Simulation summary

Within r2SCAN+rVV10, C29H20CoN2O3P (C2) is found to have an energy above the convex hull of 290 meV atom⁻¹, a cohesive energy of 5.34 eV/atom and a ρ_calc of 1.49 g cm⁻³.
Within r²SCAN, Y3NiGa3Sn2 (P-62m) is found to have an unscreened Drude ħω_p of 3.56 eV, a lowest principal unscreened plasma frequency of 3.33 eV, a lowest plasmon excitation energy of 14.13 eV, a percentage of solar radiation absorbed by an opaque slab of 46 %, a daylight transmittance of a 10 nm film of 19 % and a hyperbolic bandwidth of 0.00 eV.
Within r2SCAN+U, the (01-1) surface plane of Fe7(PO4)6 (P-1) (outermost layer O (out of FeO), subsurface a half layer of O, Fe (out of FeO) and PO2) is found to have a mean of the two principal surface stresses (tension positive) of 3.4 N/m.
La2RuSn2 (C2/m) was studied in r²SCAN, where its theoretical energy gap including spin-orbit interaction equals 0.00 eV.
the ZrC/GaP(100) interface was studied in r²SCAN, where its areal energy density of the interface equals 0.03 J/m2.
Within r²SCAN, AgZn5 (Amm2) is found to have a C_abs/V of a small sphere in water (400–700 nm) of 6.6 μm²/μm³ and a C_abs/V of a small sphere in water (700–1350 nm) of 3.5 μm²/μm³.
Within HSE, NiNb (P21/m) is found to have a formation energy per atom of -0.09 eV/atom. When NiNb (phase not stated) is measured, the formation enthalpy is -45.2 kJ/mol.
Within HSE, Cu2RuO5 (C2/m) is found to have a largest unsigned sphere-projected magnetic moment among ruthenium sites of 0.77 Bohr magnetons, a largest unsigned sphere-projected magnetic moment among copper sites of 0.72 Bohr magnetons and a largest unsigned sphere-projected magnetic moment among oxygen sites of 0.22 Bohr magnetons.